According to r2SCAN meta-GGA, sodium tetrachloroberyllate (Na2BeCl4) [Pnma] has a formation energy of -1.93 eV/atom. Experiment gives Na2BeCl4 (phase not stated) a formation enthalpy of -1.9606 eV/atom (298 K).

According to r2SCAN meta-GGA, CaMnOsP2 [I-4m2] has a formation energy of -0.78 eV/atom.

At the rVV10 level, Zr6FeSe2 [P-62m] shows a formation energy of -0.63 eV/atom.

At the DFT (PBEsol) level, Mg3SnSi2O8 [C2/m] shows a formation energy of -2.43 eV/atom.

According to r2SCAN+rVV10, NbBr3 [P-1] has a formation energy of -1.05 eV/atom.

According to SCAN+rVV10, GaSbAl4N2P4 [Cm] (remark: doubtful: it includes the strain energy of another functional's geometry) has a formation energy of -0.56 eV/atom.

According to PET-OMAD-S (machine-learned potential), In4GaAlN3As3 [Cm] has a formation energy of -0.06 eV/atom.

According to r2SCAN meta-GGA, Heusler Ni2TaGa has a formation energy of -0.37 eV/atom.

At the r2SCAN+rVV10 level, rubidium hypophosphite (RbH2PO2) [Pnma] shows a formation energy of -1.46 eV/atom.

According to r2SCAN meta-GGA, ScTiGa2 [P4/mmm] has a formation energy of -0.55 eV/atom.

According to r2SCAN+D3(BJ), C6H8As2O4 [P21/c] has a formation energy of -0.31 eV/atom.

According to r2SCAN+U+rVV10, Rb2VBr2Cl4 [I4/mmm] has a formation energy of -1.66 eV/atom.

At the r2SCAN meta-GGA level, HoNi4Au [F-43m] shows a formation energy of -0.38 eV/atom.

At the LAK level, indium(III) telluride (In2Te3) [Imm2] shows a formation energy of -0.49 eV/atom. When In2Te3 (F-43m) is measured, the formation enthalpy is -192 kJ/mol.

According to r2SCAN meta-GGA, Ti3Pt4In [Pmma] has a formation energy of -0.85 eV/atom.

At the DFT-LDA level, Ag2Rh2Pt5 [Imm2] shows a formation energy of 0.10 eV/atom.

According to rev-vdW-DF2, PtTeCl2 [P-1] (remark: doubtful) has a formation energy of -0.54 eV/atom.

At the TM level, In4BiSb3O8 [R-3m] (remark: doubtful: it includes the strain energy of another functional's geometry) shows a formation energy of -1.32 eV/atom.

According to r2SCAN+rVV10, C4H18Cl4MnN8O4 [P21/c] has a formation energy of -0.71 eV/atom.

According to r2SCAN meta-GGA, Cu2PS3 [Imm2] has a formation energy of -0.28 eV/atom.

According to DFT (PBEsol), alpha-tin monoxide [P4/nmm] has a formation energy of -1.32 eV/atom. In experiments on it, the formation enthalpy is -286 kJ/mol (tetragonal).

At the r2SCAN meta-GGA level, BaCu5In2 [Immm] shows a formation energy of -0.01 eV/atom.

At the PET-MAD-S 1.6 (machine-learned potential) level, Cs6RbKAu4P4 [Cm] shows a formation energy of -0.57 eV/atom.

At the DFT-LDA level, Cu2HgSnS2Se2 [Fmm2] (remark: doubtful: it includes the strain energy of another functional's geometry) shows a formation energy of -0.31 eV/atom.